First-principles data

formula, space group, functional, result
C8H24Cu5N34, P-1, r2SCAN+rVV10, elastic constant (C11) 36.8 GPa; elastic constant (C12) 10.4 GPa; elastic constant (C13) 11.4 GPa; elastic constant (C22) 23.9 GPa; elastic constant (C23) 8.2 GPa; elastic constant (C33) 32.7 GPa
VTaTi2C4, P2/m, r2SCAN meta-GGA, elastic constant (C44) 223 GPa; elastic constant (C55) 222 GPa; elastic constant (C66) 216 GPa; elastic constant (C15) -14.2 GPa; elastic constant (C25) 19.4 GPa; elastic constant (C35) 4.5 GPa
In4CdSb4Se, R3m, r2SCAN+rVV10, elastic constant (C11) 79.7 GPa; elastic constant (C12) 32.4 GPa; elastic constant (C13) 27.7 GPa; elastic constant (C33) 82.9 GPa; elastic constant (C44) 17.8 GPa; elastic constant (C14) -6.9 GPa
GaIn3Sc4, P4/mmm, r2SCAN meta-GGA, elastic constant (C11) 101 GPa; elastic constant (C12) 58.6 GPa; elastic constant (C13) 58.3 GPa; elastic constant (C33) 117 GPa; elastic constant (C44) 62.1 GPa; elastic constant (C66) 52.5 GPa
RhCo4S8, C2/m, r2SCAN meta-GGA, elastic constant (C44) 67.3 GPa; elastic constant (C55) 49.2 GPa; elastic constant (C66) 46.5 GPa; elastic constant (C15) -1.2 GPa; elastic constant (C25) 7.2 GPa; elastic constant (C35) 7.6 GPa
Al3CuHf2, R-3m, r2SCAN meta-GGA, elastic constant (C11) 264 GPa; elastic constant (C12) 61.3 GPa; elastic constant (C13) 73.3 GPa; elastic constant (C33) 266 GPa; elastic constant (C44) 94.5 GPa; elastic constant (C14) -6.9 GPa
Mo3V2Ti2, C2/m, r2SCAN meta-GGA, elastic constant (C46) 8.5 GPa
ZnCuAgSiTe4, I-4, r2SCAN+rVV10 and r2SCAN, elastic constant (C16) -0.3 GPa